Computed values

When rhombohedral Au<sub>6</sub>Mg<sub>8</sub>Sc (R-3, rhombohedral) is calculated with DFT-r2SCAN, the bulk modulus B<sub>0</sub> is 76 GPa.

We ran DFT-r2SCAN on Ca5PtAu4 (P4/mmm) and found that its Ca-3d N(E<sub>F</sub>) per eV per Ca atom is 0.55, its Pt-5d N(E<sub>F</sub>) per eV per Pt atom is 0.10 and its Au-5d N(E<sub>F</sub>) per eV per Au atom is 0.042.